First-principles data

| Formula | Space group | Method | Cell volume V [Å³] | Number of atoms in the cell | Volume per atom [Å³] |
|---|---|---|---|---|---|
| Ta2Si | P-3m1 | HSE | 52.42 | 3 | 17.47 |